Q: What does r2SCAN+rVV10 give for Al2CS (I-42d)?
A: The magnetic moment is 0.00 μB/formula unit.

Task: estimate the LDA result for W3Fe (Cmmm) (remark: other calculations of this phase find no net moment).
Answer: magnetic moment 1.86 μB/formula unit

Task: estimate the r2SCAN result for CaBeF4 (I41/amd).
Answer: magnetic moment 0.00 μB/formula unit

Task: estimate the PBE result for Pb3IF5 (P21/m).
Answer: magnetic moment 0.00 μB/formula unit

Q: What does PBEsol give for LiFeP (P4/nmm)?
A: The magnetic moment is 0.00 μB/formula unit.

Q: What does HSE06 give for CrAs2Se6 (R3) (remark: another spin order may be lower)?
A: The magnetic moment is 2.00 μB/formula unit.

Task: estimate the r2SCAN+rVV10 result for LiInNpBr6 (P-31c).
Answer: magnetic moment 0.00 μB/formula unit

Task: estimate the r2SCAN+D3(BJ) result for NpOI (P4/nmm) (remark: other calculations of this phase find no net moment).
Answer: magnetic moment 4.00 μB/formula unit

Task: estimate the r2SCAN+rVV10 result for Sb4SeS6 (P2).
Answer: magnetic moment 0.00 μB/formula unit

Q: What does r2SCAN give for SmRh2B2C (I4/mmm) (remark: other calculations of this phase find no net moment)?
A: The magnetic moment is 5.27 μB/formula unit.

Task: estimate the r2SCAN+rVV10 result for CdZnSiTe4 (I-4).
Answer: magnetic moment 0.00 μB/formula unit

Q: What does r2SCAN give for CdAlAsS (Pca21)?
A: The magnetic moment is 0.00 μB/formula unit.

Task: estimate the r2SCAN+rVV10 result for PtS (P42/mmc).
Answer: magnetic moment 0.00 μB/formula unit

Q: What does BLYP give for PdNi2In (P4/mmm) (remark: another spin order may be lower)?
A: The magnetic moment is 0.65 μB/formula unit.

Q: What does r2SCAN+U give for Na2TlNiO4 (P2/m)?
A: The magnetic moment is 0.00 μB/formula unit.

Task: estimate the r2SCAN result for K2LiNbO4 (C2/m).
Answer: magnetic moment 0.00 μB/formula unit

Task: estimate the PBEsol result for La3MnFeSb3O14 (R-3m) (remark: another spin order may be lower).
Answer: magnetic moment 9.00 μB/formula unit

Q: What does r2SCAN+rVV10 give for VCr2Mn (F-43m) (remark: doubtful)?
A: The magnetic moment is 0.04 μB/formula unit.

Task: estimate the r2SCAN result for NaHo4S5 (Immm) (remark: 4f moments left out).
Answer: magnetic moment 0.00 μB/formula unit

Q: What does r2SCAN+U give for MnFeO3 (C2/m)?
A: The magnetic moment is 0.00 μB/formula unit.

Q: What does r2SCAN+rVV10 give for LaAl3Te6 (P2)?
A: The magnetic moment is 0.00 μB/formula unit.

Q: What does PBE give for Sc3NiB2C2 (C2/m)?
A: The magnetic moment is 0.00 μB/formula unit.

Q: What does r2SCAN give for CaCu2S2 (P-3m1)?
A: The magnetic moment is 0.00 μB/formula unit.

Q: What does r2SCANh give for Ag23CdCAs7S32 (P1)?
A: The magnetic moment is 0.00 μB/formula unit.